1. KCa2(HPO4)(H2PO4)3·2H2O (P1): r2SCAN bulk modulus divided by modulus of rigidity 2.36, longitudinal wave velocity 5.45 km s⁻¹, shear sound velocity 2.83 km s⁻¹, vm 3.17 km s⁻¹, characteristic Debye temperature Θ 430 K, amorphous limit of the lattice thermal conductivity 1.3 W/mK
2. RbSb2 (C2/m), negative charge carriers (e⁻): r2SCAN+SOC (remark: The undoped crystal's own electrons and holes change the coefficient by 10 μV/K or more up to 10¹⁸ per cm³ at 600 K and up to 10¹⁹ at 900 K, and the second set's often at heavier doping and lower temperature too. Those values hang on the gap, and on giving electrons and holes the same relaxation time. r2SCAN usually makes a gap too narrow. HSE06 gives these bands a gap of 0.83 eV) max. power factor/τ (Seebeck magnitude ≥ 100 μV/K, T = 300 K) 13 ×10¹⁰ W/(m K² s)
3. TiFeF6 (Immm): r2SCAN+U electron effective mass m* 14.00 m0
4. Bi2P4O13 (C2/c), Sn on Bi's site, in the growth that favours it most: r2SCAN with HSE06 band edges (remark: further charges may be stable) defect formation energy with EF halfway between the VBM and CBM 1.09 eV
5. CuK2P (Cmcm): r2SCAN+rVV10 formation energy per atom -0.43 eV/atom
6. BaSiP2O8 (C2/m): LDA electron effective mass m* 0.52 m0
7. C2/m NbAs2(20-1) on Ibam Ba2ZnAs2(010): r2SCAN+rVV10 (remark: this method failed a lab check: work of separation) interfacial work of separation 0.923 J m⁻²
8. ThCuKS3 (Cmcm): r2SCAN electric field gradient (EFG) Vzz at potassium nuclei 0.43 ×10²¹ V/m², ηQ(K) 0.96, K NQCC (absolute value) 0.627 MHz, frequency of the uppermost K NQR line 0.359 MHz, electric field gradient (EFG) Vzz at copper nuclei -1.00 ×10²¹ V/m², ηQ(Cu) 0.26